When iron pyrite (FeS2) (for T = 600 K) is calculated with DFT-r2SCAN, the frequency below which heat is carried in 100 nm grains (50%) is 188 cm-1 and the frequency below which heat is carried in 100 nm grains (90%) is 318 cm-1. We ran r2SCAN+rVV10 on Ba2Se3S (P1) (for T = 300 K) and found that its frequency below which heat is carried in 100 nm grains (50%) is 40 cm-1 and its frequency below which heat is carried in 100 nm grains (90%) is 87 cm-1. We ran r2SCAN+U on Mg2FeTaO6 (R3) (for T = 300 K) and found that its frequency below which heat is carried in 100 nm grains (50%) is 87 cm-1 and its frequency below which heat is carried in 100 nm grains (90%) is 251 cm-1. We ran r2SCAN+rVV10 on Bi4Te3Se3 (R3m) (for T = 300 K) and found that its frequency below which heat is carried in 100 nm grains (50%) is 28 cm-1 and its frequency below which heat is carried in 100 nm grains (90%) is 104 cm-1.